Computed values

Task: estimate the r2SCAN result for rock-salt CsI.
Answer: unit-cell volume 472.3 Å³ and number of formula units Z 4

Q: What does PBEsol give for GaAlN<sub>2</sub> [No. 156]?
A: The unit cell volume is 131.0 Å³ and the number of formula units Z is 3.